First-principles data

Calculations on Au2HgSiSe4 [I-42m] with PBEsol yield a cell volume V of 399.1 Å³, a number of formula units Z of 2 and a volume per atom of 24.94 Å³.

Calculations on Sc4CNSeS [P2/m] with r2SCAN yield a volume of the conventional unit cell (8 atoms) of 123.1 Å³.